{"compound": "LaYCl6", "space_group": "P-6, hexagonal", "method": "PET-OMAD-S+D3(BJ) (machine-learned potential)", "conventional cell volume [Å³]": 192.9, "number of atoms in the cell": 8}
{"compound": "TiCoSi", "space_group": "P4/nmm, tetragonal", "method": "HSE", "conventional cell volume (6 atoms) [Å³]": 77.79}